Calculated properties

We ran rev-vdW-DF2 on ZrPtS2Se2 (P3m1) and found that its unit cell volume (6 atoms) is 134.1 Å³.

We ran GGA-PBE on Gd6MgZnAl2 (Cmm2) and found that its unit cell volume (40 atoms) is 1091 Å³.

We ran r²SCAN on Hf2MnB2 (P4/mbm) and found that its unit cell volume is 122.9 Å³ and its number of formula units Z is 2.

We ran r²SCAN on Cu2OCl2 (Fddd) and found that its unit cell volume is 710.0 Å³, its number of formula units Z is 8 and its volume per atom is 17.75 Å³.

When TlYS2 (R-3m) is calculated with GGA-PBE, the unit cell volume (hexagonal axes) is 318.3 Å³ and the number of atoms in the cell is 12.

We ran GGA-PBEsol on Zr4C2SbS (P-6m2) and found that its unit cell volume is 130.0 Å³ and its number of formula units Z is 1.

We ran MACE-MPA-0 (machine-learned potential) on Zn2V2Se3S3 (Pm) and found that its unit cell volume is 208.8 Å³, its number of formula units Z is 1 and its volume per atom is 20.88 Å³.

We ran HSE on Sr2(VO)3(SeO3)5 (Pnma) and found that its unit cell volume is 1661 Å³ and its number of formula units Z is 4.

When Sc5PTe4 (Immm) is calculated with r2SCAN+D3(BJ), the unit cell volume (Z = 2) is 472.6 Å³.

When W5Ag3 (Immm) is calculated with r²SCAN, the unit cell volume (Z = 2) is 259.4 Å³.

We ran r²SCAN on Zr2Rh5Ga (P4/mmm) and found that its unit cell volume (Z = 1) is 122.0 Å³.

When ScInZnN (Cmcm) is calculated with r²SCAN, the unit cell volume is 271.1 Å³, the number of atoms in the cell is 16 and the volume per atom is 16.95 Å³.